Q: What does r2SCAN give for SrSiTeO6 (P312) (at 600 K)?
A: The lattice thermal conductivity is 5.1 W/(m K), the isotopically pure lattice thermal conductivity is 5.1 W/(m K), the lattice thermal conductivity in 100 nm grains is 4.0 W/(m K), the lattice thermal diffusivity is 1.8 mm²/s, the isochoric heat capacity is 2.89 MJ/(m³ K) and the heat capacity weighted anharmonic linewidth percent of frequency is 2.2.

Q: What does r2SCAN give for Sc4RuPd3 (P4/mmm)?
A: The phonon-limited resistivity at 300 K is 9.9 μΩ cm.